Simulation summary

[r2SCAN+rVV10 with HSE06 band edges] Fm-3m Mg2Si(111) on F-43m AlP(110): VBM of Mg2Si relative to AlP = 1.29 eV, CBM of Mg2Si relative to AlP = -0.44 eV
[r2SCAN] Ti3VC4 in I4/mmm, tetragonal: bulk modulus B0 = 277 GPa